| Formula | Space group | Theory | Bulk modulus [GPa] | expt. |
|---|---|---|---|---|
| Ca-La-Li compound CaLa2Li3 | P4/mmm, #123 | DFT-PBEsol | 21 | - |
| PbSi3CGe3 | P3m1, #156 | GFN1-xTB (tight binding) | 82 | - |
| W-Ru-Co compound WRuCo2 | P4/mmm, #123 | PET-OMat-S (machine-learned potential) | 256 | - |
| Sc4SbS2 | Cmcm, #63 | DFT (r2SCAN) | 91 | - |
| Mg3CdZn4Te8 | P3m1 | DFT-PBEsol | 43 | - |
| hexagonal ErH3 | - | DFT (r2SCAN) | 88 | ErH3 (hexagonal (hcp metal sublattice), P-3c1): bulk modulus 70 GPa (pressure derivative fixed at 4, equation of state fit) |
| La2Fe4AsPN2 | Amm2, #38 | DFT (r2SCAN) | 111 | - |
| Pb4TiO6 (lead titanium oxide) | Cc, #9 | DFT (r2SCAN) | 32 | - |
| Pt-Cu-Zn compound PtCuZn | Imm2, #44 | DFT (r2SCAN) | 179 | - |
| Mg-Pd-Ag compound Mg3PdAg | Cmcm, #63 | DFT (r2SCAN) | 67 | - |
| Yb2Pa2O7 (ytterbium protactinium oxide) | Fd-3m, #227 | DFT (r2SCAN) | 115 | - |
| Co-Ir-Ag-Cu compound CoIrAgCu | Pmm2, #25 | SevenNet-0 (machine-learned potential) | 160 | - |
| D022-TiGa3 | I4/mmm | PET-OMAD-S (machine-learned potential) | 105 | - |
| Y3AsS2 | P-3m1, #164 | DFT (r2SCAN) | 92 | - |
| PbCu2O3 (lead copper oxide) | Pmmn, #59 | DFT-PBEsol | 57 | - |
| ZrV2Te6 (zirconium vanadium telluride) | C2/m, #12 | r2SCAN+rVV10 | 31 | - |